Computed values

formula	symmetry	case	observed	functional	remark	result
Ga2Se2Te	I41md	Sc substituting for Ga, 1 in 12	-	GW (G₀W₀@r2SCAN)	-	computed largest spacing between adjacent energy levels near the Fermi level 2.954 eV; computed occupied-unoccupied gap 2.954 eV
P6/mmm YCu5(0001) on R-3 BaSnF6(11-20)	-	-	-	r2SCAN+rVV10	this method failed a lab check: work of separation	interfacial work of separation 1.53 J m-2
Fe6Ti4O15	P-1	-	-	r2SCAN+U	-	ρ_calc 4.85 g/cm^3; formation energy ΔEcp relative to the most competing phases 13 meV per atom
AgZn	Cmcm	-	-	r2SCAN	-	bandwidth of hyperbolic dispersion 0.00 eV; average imaginary part of the interband relative permittivity (800–2500 nm) 13
Ba(PF6)2	P-4m2	-	-	r2SCAN	-	r2SCAN electronic dielectric constant 1.83
HfMoW2Si4	Pmmm	-	-	r2SCAN	-	ΔHf 0.03 eV atom⁻¹
CaZrS3	Pnma	at 600 K	-	r2SCAN	-	size of cubic forces relative to harmonic forces in per cent for classical thermal motion 24; percent of heat-carrying phonon scattering due to four-phonon processes 14; tunnelling contribution as a percentage of thermal conductivity 27
CuGaSn	R-3m	-	-	HSE06	doubtful: it includes the strain energy of another functional's geometry	ΔHf 0.00 eV atom⁻¹
WO3	Pmn21	-	WO3 (P21/c): bulk modulus = 27 GPa	r2SCAN	-	bulk modulus B 130 GPa
Li2Y2PaS6	C2/m	-	-	r2SCAN	-	absolute local spin moment on Pa including SOC 0.81 Bohr magnetons; net spin magnetisation including spin-orbit coupling 0.93 μB per formula unit
Pd2Cu	I4/mmm	-	-	r2SCAN	-	main component Vzz of the EFG tensor at Pd -1.95 ×10²¹ V/m²; asymmetry parameter η of the Pd EFG tensor 0.00; abs(CQ) for Pd 31.1 MHz; highest Pd NQR frequency 9.33 MHz; main component Vzz of the EFG tensor at Cu -0.75 ×10²¹ V/m²; asymmetry parameter η of the Cu EFG tensor 0.00
CaMnO3	Cmcm	-	-	HSE06	-	magnetic moment 0.60 μB per atom
ordered Ta2.5Nb0.5In	I4/mmm	-	-	HSE06	-	ΔHf -0.04 eV atom⁻¹
Cs2AgBiBr6	Fm-3m	+1% biaxial strain in the (001) plane	-	PBEsol	-	V/N 35.4 Å3/atom
ordered YGa1.5Al0.5	Fmmm	-	-	r2SCAN	-	imaginary part of the dielectric constant due to interband transitions at 0.5 eV 16; imaginary part of the dielectric constant due to interband transitions at 0.75 eV 10; imaginary part of the dielectric constant due to interband transitions at 1 eV 8.6; imaginary part of the dielectric constant due to interband transitions at 1.25 eV 13; imaginary part of the dielectric constant due to interband transitions at 1.5 eV 21; imaginary part of the dielectric constant due to interband transitions at 2 eV 17
LaIrGa	P63/mmc	-	-	r2SCAN	-	imaginary part of the dielectric constant due to interband transitions at 0.5 eV 56; imaginary part of the dielectric constant due to interband transitions at 0.75 eV 33; imaginary part of the dielectric constant due to interband transitions at 1 eV 33; imaginary part of the dielectric constant due to interband transitions at 1.25 eV 25; imaginary part of the dielectric constant due to interband transitions at 1.5 eV 21; imaginary part of the dielectric constant due to interband transitions at 2 eV 18
FePt (100) contact to hexagonal BN (0001)	-	-	-	r2SCAN+rVV10 with HSE06 band edges	this method failed a lab check: a barrier's change between two metals on one substrate	ΦBn 2.18 eV; ΦBp 3.34 eV
Ba2Mg2As2O	C2/m	-	-	r2SCAN	-	shear modulus G 33.9 GPa; Young modulus 83.5 GPa; Poisson ratio (ν) 0.23; ρ_calc 4.79 g/cm^3; incompressibility K 50.8 GPa; Ranganathan–Ostoja-Starzewski anisotropy index 0.43
LaTaS4	I41/amd	mobile electrons	-	HSE06 + SOC	-	Seebeck coefficient at 300 K and a carrier concentration of 1e+18 cm⁻³ -447 μV/K; Seebeck coefficient at 300 K and a carrier concentration of 1e+19 cm⁻³ -253 μV/K; Seebeck coefficient at 300 K and a carrier concentration of 1e+20 cm⁻³ -95 μV/K; Seebeck coefficient at 300 K and a carrier concentration of 1e+21 cm⁻³ -26 μV/K
Pd2ZrO6	P-31m	-	-	r2SCAN	-	rms vibrational amplitude of palladium along a single axis at T = 0 K 0.028 angstrom; rms vibrational amplitude of zirconium along a single axis at T = 0 K 0.033 angstrom; rms vibrational amplitude of oxygen along a single axis at T = 0 K 0.053 angstrom
Ta2PdS5	C2/m	-	-	r2SCAN	-	volume-specific absorption cross-section σ_abs/V of a small sphere in H₂O (400–700 nm) 8.6 μm²/μm³; volume-specific absorption cross-section σ_abs/V of a small sphere in H₂O (700–1350 nm) 6.4 μm²/μm³
amorphous Ge50As14Te26Se10	-	-	-	r2SCAN+rVV10	a learned potential made the glass	density d 5.23 g/cm^3
Si3CGe2	I-4m2	-3.6% uniaxial strain along [110]	-	HSEsol	without LO-TO splitting	highest optical phonon frequency at Γ 625 1/cm
glassy (In2O3)0.617(Al2O3)0.15(Ga2O3)0.103(SnO2)0.131	-	-	-	r2SCAN+rVV10	a learned potential made the glass	high-frequency relative permittivity (ε∞) 4.08; εs 15.0